Calculated properties

According to r²SCAN, Co2Mo5N8 in P2/m has a shear modulus of 161 GPa and a Young's modulus of 405 GPa.
According to PBEsol+DMFT at 600 K with a fixed double counting, 1T-CoS2 (double counting: fixed, kelvin: 600) has a magnetic ions' share of the states at the poorer edge of the gap by DMFT, taken as 0 if there is no gap or a wide band sets it of 0.00 %.
According to HISS, BeO in P42/mnm (+4.5% uniaxial strain along [100]) has a calculated smallest direct gap of 10.09 eV. Experimentally, unstrained BeO (P63mc) has a band gap of 10.6 eV.
According to MACE-MPA-0 (machine-learned potential), Ta2Nb2VC5 in R3m has a lowest optical phonon at the zone centre (negative if imaginary) of 83.25 cm⁻¹.